Calculated properties

PBEsol+DMFT run on tetragonal TiZnBi (I4/mmm) finished: electronic heat capacity coefficient γ = 7.641 mJ/(mol K²)
PBEsol+DMFT run on orthorhombic IrCoNi2Al4 (Fmmm) finished: electronic heat capacity coefficient γ = 11.528 mJ/(mol K²)
PBEsol+DMFT run on tetragonal Ti2Fe2RhPtAl2 (P-4m2) finished: electronic heat capacity coefficient γ = 20.208 mJ/(mol K²)
PBEsol+DMFT run on orthorhombic Hf2ZrNiSi4 (Pmm2) finished: electronic heat capacity coefficient γ = 6.840 mJ/(mol K²)
PBEsol+DMFT run on monoclinic Fe2CoMn3 (P2/m), -0.5% equibiaxial strain in (010) finished: electronic heat capacity coefficient γ = 38.802 mJ/(mol K²)
PBEsol+DMFT run on tetragonal CaCo2Pb2 (I4/mmm) finished: electronic heat capacity coefficient γ = 9.095 mJ/(mol K²)
PBEsol+DMFT run on Ir2NiAgAl4 (Cmmm) finished: electronic heat capacity coefficient γ = 5.672 mJ/(mol K²)
PBEsol+DMFT run on trigonal ordered Hf0.5Ti0.5Se1.5Te0.5 (P3m1) finished: electronic heat capacity coefficient γ = 2.499 mJ/(mol K²)
PBEsol+DMFT run on rhombohedral Nb3C2 (R-3c) finished: electronic heat capacity coefficient γ = 7.985 mJ/(mol K²)
PBEsol+DMFT run on RuSi (Cmcm), on the lattice of PtSi finished: electronic heat capacity coefficient γ = 5.582 mJ/(mol K²)
PBEsol+DMFT run on rhombohedral Zr4MoN5 (R-3m) finished: electronic heat capacity coefficient γ = 12.21 mJ/(mol K²)
PBEsol+DMFT run on hexagonal molybdenum digermanide (MoGe2) (P6222) finished: electronic heat capacity coefficient γ = 0.960 mJ/(mol K²)
PBEsol+DMFT run on ZrHfTiO (Immm) finished: electronic heat capacity coefficient γ = 5.544 mJ/(mol K²)
PBEsol+DMFT run on Ba2CoCuN (P4/mmm), on the lattice of Ba2CoAuN finished: electronic heat capacity coefficient γ = 31.530 mJ/(mol K²)
PBEsol+DMFT run on trigonal PdAu3Sb6 (P3m1) (remark: doubtful: differences from other cells or methods may come from unequal k-meshes, smearings or other settings) finished: electronic heat capacity coefficient γ = 15.69 mJ/(mol K²)
PBEsol+DMFT run on tetragonal CaRhSn (P4/nmm) finished: electronic heat capacity coefficient γ = 5.259 mJ/(mol K²)